DFT results

strontium gallium technetium oxide Sr2GaTcO6 (Fm-3m, No. 225) by DFT (r2SCAN) → interband contribution to ε2 at 3 eV 1.3, interband contribution to ε2 at 5 eV 1.8
CoPd6Au (P4/mmm) by DFT (r2SCAN) → interband contribution to ε2 at 3 eV 10, interband contribution to ε2 at 5 eV 5.0
Mg-Au-In compound MgAu5In2 (I4/mmm, No. 139) by DFT (r2SCAN) → interband contribution to ε2 at 3 eV 5.8, interband contribution to ε2 at 5 eV 3.8
hafnium molybdenum phosphide HfMoP (P-62m, No. 189) by DFT (r2SCAN) → interband contribution to ε2 at 0.5 eV 31, interband contribution to ε2 at 0.75 eV 27, interband contribution to ε2 at 1 eV 20, interband contribution to ε2 at 1.25 eV 15, interband contribution to ε2 at 1.5 eV 14, interband contribution to ε2 at 2 eV 20
Hf-Au compound HfAu3 (Pmmn, No. 59) by DFT (r2SCAN) → interband contribution to ε2 at 0.5 eV 40, interband contribution to ε2 at 0.75 eV 34, interband contribution to ε2 at 1 eV 22, interband contribution to ε2 at 1.25 eV 24, interband contribution to ε2 at 1.5 eV 21, interband contribution to ε2 at 2 eV 15
Fe3Al2Si (P-3m1) by DFT (r2SCAN) → interband contribution to ε2 at 3 eV 11, interband contribution to ε2 at 5 eV 6.3
Ti4VAu3 (P4/mmm) by DFT (r2SCAN) → interband contribution to ε2 at 0.5 eV 72, interband contribution to ε2 at 0.75 eV 51, interband contribution to ε2 at 1 eV 42, interband contribution to ε2 at 1.25 eV 28, interband contribution to ε2 at 1.5 eV 22, interband contribution to ε2 at 2 eV 18
hafnium titanium arsenide HfTi3As4 (P3m1, No. 156) by DFT (r2SCAN) → interband contribution to ε2 at 3 eV 13, interband contribution to ε2 at 5 eV 9.1
Fe-Ni-Al compound FeNi3Al4 (P4/mmm, No. 123) by DFT (r2SCAN) → interband contribution to ε2 at 0.5 eV 88, interband contribution to ε2 at 0.75 eV 41, interband contribution to ε2 at 1 eV 28, interband contribution to ε2 at 1.25 eV 18, interband contribution to ε2 at 1.5 eV 14, interband contribution to ε2 at 2 eV 11
Pa2AsN2 (P-3m1, No. 164) by DFT (r2SCAN) → interband contribution to ε2 at 3 eV 12, interband contribution to ε2 at 5 eV 8.6
Ni2GaAs (P21/c) by DFT (r2SCAN) → interband contribution to ε2 at 0.5 eV 62, interband contribution to ε2 at 0.75 eV 38, interband contribution to ε2 at 1 eV 28, interband contribution to ε2 at 1.25 eV 29, interband contribution to ε2 at 1.5 eV 27, interband contribution to ε2 at 2 eV 21
YMg3Zn4 (P4/mmm) by DFT (r2SCAN) → interband contribution to ε2 at 3 eV 11, interband contribution to ε2 at 5 eV 5.0
palladium indium silicide Pd2InSi (P21/c, No. 14) by DFT (r2SCAN) → interband contribution to ε2 at 3 eV 14, interband contribution to ε2 at 5 eV 7.4
Mg-Au compound MgAu7 (Fm-3m, No. 225) by DFT (r2SCAN) → interband contribution to ε2 at 3 eV 8.9, interband contribution to ε2 at 5 eV 4.6
Au-Al-Sn compound Au4Al3Sn (Pmm2, No. 25) by DFT (r2SCAN) → interband contribution to ε2 at 3 eV 13, interband contribution to ε2 at 5 eV 4.1
Au5Zn6 (Immm) by DFT (r2SCAN) → interband contribution to ε2 at 3 eV 9.4, interband contribution to ε2 at 5 eV 3.8
Ag-Zn-Al compound Ag2Zn3Al7 (P2/m, No. 10) by DFT (r2SCAN) → interband contribution to ε2 at 3 eV 9.6, interband contribution to ε2 at 5 eV 2.0
zirconium cobalt iridium silicide Zr2CoIr3Si4 (P-4m2, No. 115) by DFT (r2SCAN) → interband contribution to ε2 at 0.5 eV 56, interband contribution to ε2 at 0.75 eV 34, interband contribution to ε2 at 1 eV 24, interband contribution to ε2 at 1.25 eV 22, interband contribution to ε2 at 1.5 eV 22, interband contribution to ε2 at 2 eV 20
Ta3Nb13 (Amm2) by DFT (r2SCAN) → interband contribution to ε2 at 3 eV 19, interband contribution to ε2 at 5 eV 23
Y2RuSn2 (C2/m) by DFT (r2SCAN) → interband contribution to ε2 at 0.5 eV 34, interband contribution to ε2 at 0.75 eV 26, interband contribution to ε2 at 1 eV 28, interband contribution to ε2 at 1.25 eV 25, interband contribution to ε2 at 1.5 eV 22, interband contribution to ε2 at 2 eV 17
manganese iron cobalt silicide MnFeCoSi (F-43m, No. 216) by DFT (r2SCAN) → interband contribution to ε2 at 0.5 eV 28, interband contribution to ε2 at 0.75 eV 14, interband contribution to ε2 at 1 eV 6.0, interband contribution to ε2 at 1.25 eV 24, interband contribution to ε2 at 1.5 eV 26, interband contribution to ε2 at 2 eV 23
Y5HfN6 (C2/m) by DFT (r2SCAN) → interband contribution to ε2 at 0.5 eV 9.2, interband contribution to ε2 at 0.75 eV 2.0, interband contribution to ε2 at 1 eV 0.81, interband contribution to ε2 at 1.25 eV 0.40, interband contribution to ε2 at 1.5 eV 0.24, interband contribution to ε2 at 2 eV 0.10
AlB2-type holmium diboride by DFT (r2SCAN) → interband contribution to ε2 at 0.5 eV 0.00, interband contribution to ε2 at 0.75 eV 0.05, interband contribution to ε2 at 1 eV 0.49, interband contribution to ε2 at 1.25 eV 1.3, interband contribution to ε2 at 1.5 eV 5.6, interband contribution to ε2 at 2 eV 7.6
LaNiRhGaSb (P4/nmm, No. 129) by DFT (r2SCAN) → interband contribution to ε2 at 0.5 eV 63, interband contribution to ε2 at 0.75 eV 33, interband contribution to ε2 at 1 eV 29, interband contribution to ε2 at 1.25 eV 23, interband contribution to ε2 at 1.5 eV 19, interband contribution to ε2 at 2 eV 15
Ca-La-Ru compound Ca2La3Ru (Immm, No. 71) by DFT (r2SCAN) → interband contribution to ε2 at 3 eV 9.3, interband contribution to ε2 at 5 eV 3.6
Hf2Hg (I4/mmm) by DFT (r2SCAN) → interband contribution to ε2 at 3 eV 21, interband contribution to ε2 at 5 eV 8.1
magnesium palladium silicide Mg8Pd2Si (C2/m, No. 12) by DFT (r2SCAN) → interband contribution to ε2 at 0.5 eV 68, interband contribution to ε2 at 0.75 eV 49, interband contribution to ε2 at 1 eV 42, interband contribution to ε2 at 1.25 eV 34, interband contribution to ε2 at 1.5 eV 27, interband contribution to ε2 at 2 eV 23
Hf2ZrAlN (Cmcm) by DFT (r2SCAN) → interband contribution to ε2 at 3 eV 12, interband contribution to ε2 at 5 eV 7.0
CuGePSe (R3m, No. 160) by DFT (r2SCAN) → interband contribution to ε2 at 3 eV 10, interband contribution to ε2 at 5 eV 12
Mg-Al compound MgAl11 (P6/mmm, No. 191) by DFT (r2SCAN) → interband contribution to ε2 at 0.5 eV 240, interband contribution to ε2 at 0.75 eV 133, interband contribution to ε2 at 1 eV 95, interband contribution to ε2 at 1.25 eV 50, interband contribution to ε2 at 1.5 eV 32, interband contribution to ε2 at 2 eV 17
Ca4Pt3Ag (Pmm2) by DFT (r2SCAN) → interband contribution to ε2 at 0.5 eV 9.5, interband contribution to ε2 at 0.75 eV 7.4, interband contribution to ε2 at 1 eV 18, interband contribution to ε2 at 1.25 eV 22, interband contribution to ε2 at 1.5 eV 18, interband contribution to ε2 at 2 eV 17
Sc3Sn7 (Cmmm) by DFT (r2SCAN) → interband contribution to ε2 at 0.5 eV 123, interband contribution to ε2 at 0.75 eV 71, interband contribution to ε2 at 1 eV 58, interband contribution to ε2 at 1.25 eV 44, interband contribution to ε2 at 1.5 eV 38, interband contribution to ε2 at 2 eV 26